First-principles data

InCl2F in Immm, No. 71; r²SCAN+rVV10; hull distance: 4 meV atom⁻¹; atomization energy per atom: 3.46 eV per atom; crystal density: 3.84 g/cc
C24H10Br2F8N4 in P-1; r²SCAN+rVV10; hull distance: 380 meV atom⁻¹; atomization energy per atom: 5.18 eV per atom; crystal density: 2.06 g/cc
C14H8N4S2 in P21/c, No. 14; r²SCAN+rVV10; hull distance: 262 meV atom⁻¹; atomization energy per atom: 5.32 eV per atom; crystal density: 1.67 g/cc
Cu2HgBr6 in C2/c, No. 15; r²SCAN+U+rVV10; hull distance: 76 meV atom⁻¹; crystal density: 5.35 g/cc; formation energy with SOC: -0.405 eV per atom
K3LiPu2O6 in C2/m; DFT-r2SCAN; hull distance: 38 meV atom⁻¹; atomization energy per atom: 4.88 eV per atom; crystal density: 6.16 g/cc; formation energy with SOC: -2.593 eV per atom
C16H18O3 in P21, No. 4; r²SCAN+rVV10; hull distance: 183 meV atom⁻¹; atomization energy per atom: 4.88 eV per atom; crystal density: 1.44 g/cc
C13H11NNiO6 in P-1, No. 2; r²SCAN+rVV10; hull distance: 163 meV atom⁻¹; atomization energy per atom: 5.21 eV per atom; crystal density: 1.88 g/cc
PbMnCl6 in R-3m; r²SCAN+U+rVV10; hull distance: 85 meV atom⁻¹; crystal density: 3.87 g/cc; formation energy with SOC: -1.022 eV per atom